Calculated properties

Within r²SCAN+rVV10, MgAlCrS4 in Imma is found to have a total spin moment of 0.00 μB/formula unit. Within DFT-r2SCAN, monoclinic MoYN₃ in C2/c is found to have a total spin moment of 0.00 μB/formula unit. monoclinic VBa₂S₄ in P2₁/m was studied in DFT-PBEsol, where its total spin moment equals 1.00 μB/formula unit. Within DFT-PBEsol, Sc3Ti2Sb3 in P63/mcm is found to have a total spin moment of 0.00 μB/formula unit. orthorhombic Mn₁₀ScSi₂ in Cmcm was studied in DFT-r2SCAN, where its total spin moment equals 1.32 μB/formula unit. tetragonal PdZn₂O₄ in P4₁22 was studied in DFT-HSE06, where its total spin moment equals 0.00 μB/formula unit. cubic InNi₄Sr in F4̄3m was studied in DFT-PBE, where its total spin moment equals 0.00 μB/formula unit. Within r²SCAN+rVV10, trigonal MgYKGe₂Se₆ in P312 is found to have a total spin moment of 0.00 μB/formula unit. Within rVV10, triclinic Ta₂NiBr₁₂ in P1̄ (remark: another spin order may be lower) is found to have a total spin moment of 2.00 μB/formula unit. trigonal Al₂YSi₂ in P3̄m1 was studied in DFT-r2SCAN, where its total spin moment equals 0.00 μB/formula unit. rhombohedral KSbSe₂ in R3̄m was studied in r²SCAN+rVV10, where its total spin moment equals 0.00 μB/formula unit. Mn3Si in Fm-3m was studied in DFT-r2SCAN, where its total spin moment equals 3.0 μB/formula unit. Within DFT-PBEsol, orthorhombic Fe₃Mo in Pmmn (remark: another spin order may be lower) is found to have a total spin moment of 0.93 μB/formula unit. Within DFT-HSE06, NdAsO4 in I41/a (remark: other calculations of this phase find no net moment) is found to have a total spin moment of 3.0 μB/formula unit. Within r²SCAN+U+rVV10, monoclinic TcWV₆Cu₄O₂₄ in P2₁/c is found to have a total spin moment of 0.00 μB/formula unit. Within DFT-r2SCAN, Ba4CaTi5O15 in P4/mmm is found to have a total spin moment of 0.00 μB/formula unit.